Computed values

At the r²SCAN+U level, AsO12Pu3Rb2 [P-1, triclinic] shows an As quadrupolar coupling constant C_Q (absolute value) of 66.6 MHz and a highest-frequency As NQR line of 33.4 MHz.
At the DFT-r2SCAN level, NiS2Se3Y6 [C2/m, monoclinic] shows an elastic tensor component C11 of 137 GPa, an elastic tensor component C12 of 37.1 GPa, an elastic tensor component C13 of 48.0 GPa, an elastic tensor component C22 of 137 GPa, an elastic tensor component C23 of 47.5 GPa and an elastic tensor component C33 of 124 GPa.